DFT results

GaAlNSb in R3m by PET-OMat-S (machine-learned potential) -> cell volume V (hexagonal axes, 12 atoms) 220.5 Å³
CdMg3S4 in #215 by HSEsol -> unit cell volume 182.6 Å³, number of formula units Z 1
CrMo4 in #87 by PBEsol -> unit cell volume (Z = 2) 145.6 Å³, volume per atom 14.56 Å³
Al2NiCo in #51 by r2SCAN -> volume of the unit cell (Z = 2) 91.94 Å³, volume per atom 11.49 Å³
FrK2AgAu2Bi2 in C2/m by r2SCAN -> volume of the conventional unit cell (16 atoms) 543.8 Å³, volume per atom 33.99 Å³
H3PS4 in Cm by r2SCAN+D3(BJ) -> volume of the conventional unit cell 318.0 Å³, number of atoms in the cell 16
PbGaCa in #194 by SevenNet-l3i5 (machine-learned potential) -> cell volume V 328.8 Å³, number of formula units Z 4
Rb3NaMg2Br8 in P-3m1 by r2SCAN+rVV10 -> volume of the conventional unit cell 485.8 Å³, number of atoms in the cell 14
Cr2NiS4 in #227 by PET-OMat-S (machine-learned potential) -> unit-cell volume 915.5 Å³, number of atoms in the cell 56
Ga2AlBAs4 in P-42m by HSE06 -> conventional cell volume 162.7 Å³, number of formula units Z 1
K2VS2F in P-3m1 by r2SCAN -> cell volume (12 atoms) 241.3 Å³
titanium(IV) selenide in #136 by MACE-MPA-0 (machine-learned potential) -> unit-cell volume 140.2 Å³, number of atoms in the cell 6, volume per atom 23.36 Å³
WKRb2S4 in #121 by HSE06 -> volume of the unit cell 506.5 Å³, number of formula units Z 2
Zn3AgLa2 in #187 by PBEsol -> unit cell volume 132.2 Å³, number of atoms in the cell 6
Cu2In2S3Te in C2 by vdW-DF3-opt2 -> unit cell volume 372.3 Å³, number of formula units Z 2, volume per atom 23.27 Å³
Co8W2MoTa in #156 by PBEsol -> unit cell volume (Z = 1) 141.0 Å³, volume per atom 11.75 Å³
CaTi2GeO6 in Fm-3m by PBEsol -> unit-cell volume (Z = 4) 453.8 Å³
Fe4Rh15Cu in P4/mmm by r2SCAN -> unit cell volume 268.8 Å³, number of formula units Z 1
Nb3MoCN2 in Immm by r2SCAN -> cell volume V 165.0 Å³, number of atoms in the cell 14
HfTi2CN2 in #156 by r2SCAN -> volume of the unit cell 62.84 Å³, number of atoms in the cell 6, volume per atom 10.47 Å³
FeB-type hafnium monosilicide in #62 by r2SCAN -> unit-cell volume (8 atoms) 135.1 Å³
potassium tetrafluorogallate in #119 by PBE -> unit cell volume 208.1 Å³, number of atoms in the cell 12
Mg2SrSi2O7 in #44 by PBEsol -> cell volume V 261.9 Å³, number of formula units Z 2
BiSb3Se3Te3 in #8 by PBE+D3(BJ) -> cell volume (Z = 2) 589.8 Å³
CsCdBi in P4/nmm by HSE06 -> conventional cell volume 237.2 Å³, number of formula units Z 2
HgN3 in P21/c by r2SCAN+D3(BJ) -> cell volume 257.8 Å³, number of atoms in the cell 16
chalcopyrite-type zinc silicon diphosphide by HSE06 -> unit cell volume 305.4 Å³, number of atoms in the cell 16, volume per atom 19.09 Å³
CuV in #51 by SevenNet-l3i5 (machine-learned potential) -> unit cell volume 49.39 Å³, number of atoms in the cell 4, volume per atom 12.35 Å³
Ta3SbO10 in Pmm2 by r2SCAN+D3(BJ) -> conventional cell volume 191.3 Å³, number of formula units Z 1
Sc2MgSiC in P4/mmm by r2SCAN -> unit-cell volume 83.90 Å³, number of formula units Z 1
gamma′-Co3Nb by PBEsol -> cell volume V (Z = 1) 46.00 Å³
Be2Mn2CsAs3 in #166 by r2SCAN+rVV10 -> volume of the unit cell (hexagonal axes) 505.7 Å³, number of formula units Z 3